DFT results

Q: What does r2SCAN give for K$_{2}$Ca(SeO$_{3}$)$_{2}$ [R$\bar{3}$m]?
A: The electron effective mass m* is 2.30 m_e.